We ran HSE on Na3Hg2F8 [C2/m, no. 12] and found that its largest magnitude of the magnetisation integrated over one Hg-centred atomic sphere is 0.16 Bohr magnetons and its largest magnitude of the magnetisation integrated over one F-centred atomic sphere is 0.10 Bohr magnetons.
When KZnBe2F8 [R-3] is calculated with HSE, the largest magnitude of the magnetisation integrated over one Zn-centred atomic sphere is 0.20 Bohr magnetons and the largest magnitude of the magnetisation integrated over one F-centred atomic sphere is 0.16 Bohr magnetons.
When Ba3PtO5 [P4/mbm, no. 127] is calculated with HSE, the largest magnitude of the magnetisation integrated over one Pt-centred atomic sphere is 0.71 Bohr magnetons and the largest magnitude of the magnetisation integrated over one O-centred atomic sphere is 0.22 Bohr magnetons.
When Ce3ON2 [Immm, no. 71] is calculated with HSE, the largest magnitude of the magnetisation integrated over one Ce-centred atomic sphere is 0.91 Bohr magnetons.
When TlFe3F9 [Amm2, no. 38] is calculated with HSE, the largest magnitude of the magnetisation integrated over one Fe-centred atomic sphere is 4.06 Bohr magnetons and the largest magnitude of the magnetisation integrated over one F-centred atomic sphere is 0.10 Bohr magnetons.
When NaLi3Pa2S6 [C2/m, no. 12] is calculated with HSE, the largest magnitude of the magnetisation integrated over one Pa-centred atomic sphere is 0.88 Bohr magnetons.
When TlMoF6 [C2/m] is calculated with HSE, the largest magnitude of the magnetisation integrated over one Mo-centred atomic sphere is 0.53 Bohr magnetons.
We ran HSE on ZnAlVO4 [Imma] and found that its largest magnitude of the magnetisation integrated over one V-centred atomic sphere is 1.54 Bohr magnetons.
When BiCu2O4 [I41/a] is calculated with HSE, the largest magnitude of the magnetisation integrated over one Cu-centred atomic sphere is 0.70 Bohr magnetons.
We ran HSE on Cd(VO)2(PO4)2 [Fdd2] and found that its largest magnitude of the magnetisation integrated over one V-centred atomic sphere is 0.74 Bohr magnetons and its largest magnitude of the magnetisation integrated over one O-centred atomic sphere is 0.11 Bohr magnetons.
When Fr2MnF4 [I4/mmm] is calculated with HSE, the largest magnitude of the magnetisation integrated over one Mn-centred atomic sphere is 4.23 Bohr magnetons.
We ran HSE on Li4CuO3 [Cc, no. 9] and found that its largest magnitude of the magnetisation integrated over one Cu-centred atomic sphere is 0.65 Bohr magnetons and its largest magnitude of the magnetisation integrated over one O-centred atomic sphere is 0.13 Bohr magnetons.
When K2IrS2 [Immm, no. 71] is calculated with HSE, the largest magnitude of the magnetisation integrated over one Ir-centred atomic sphere is 0.55 Bohr magnetons and the largest magnitude of the magnetisation integrated over one S-centred atomic sphere is 0.10 Bohr magnetons.
When Na2TlNiO4 [P2/m, no. 10] is calculated with HSE, the largest magnitude of the magnetisation integrated over one Ni-centred atomic sphere is 0.97 Bohr magnetons.
We ran HSE on MnInPuCl6 [P-31c] and found that its largest magnitude of the magnetisation integrated over one Pu-centred atomic sphere is 4.71 Bohr magnetons and its largest magnitude of the magnetisation integrated over one Mn-centred atomic sphere is 4.50 Bohr magnetons.
We ran HSE on C14H14Cl2CuN2O [P21] and found that its largest magnitude of the magnetisation integrated over one Cu-centred atomic sphere is 0.71 Bohr magnetons.